[r2SCAN] CdMg6S7 (space group R3m): cell volume (hexagonal axes) = 968.9 Å³, number of atoms in the cell = 42, volume per atom = 23.07 Å³
[r2SCAN] Zr(HPO4)F2 (space group P2): unit cell volume (Z = 2) = 213.7 Å³
[MACE-MPA-0 (machine-learned potential)] LiAlAs2O7 (space group C2): cell volume = 250.3 Å³, number of formula units Z = 2
[rev-vdW-DF2] Ge2Sc2Te5 (space group P-3m1): volume of the conventional unit cell = 256.7 Å³, number of formula units Z = 1